First-principles data

crystal & space group & system & method & surface energy σ [J m⁻²] \\
\hline
K3LuF6 & Ia-3 & (100) surface & r2SCAN+rVV10 & 0.46 \\
orthorhombic Al2ZnNiIr2Zr3(010) surface & Amm2, No. 38 & 12.2 Å slab & MACE-MPA-0 (machine-learned potential) & 1.99 \\
Ag2InBTe4 & I-4 & (100) surface & r²SCAN & 0.42 \\
monoclinic Pd8Fe3(113) surface & C2/m, No. 12 & - & r²SCAN & 1.60 \\
orthorhombic SnSc2Te(010) surface & Cmcm, No. 63 & - & r2SCAN+rVV10 & 0.45 \\
monoclinic lanthanum orthoantimonate(001) surface & P2_1/c, No. 14 & terminated by O over LaO & r²SCAN & 0.99 \\
orthorhombic Sc4GeS2(100) surface & Cmcm, No. 63 & terminated by Sc4GeS2 over Sc4GeS2 & r²SCAN & 1.54 \\
Sc2SbO & Pmmn & (111) surface & r²SCAN & 0.92 \\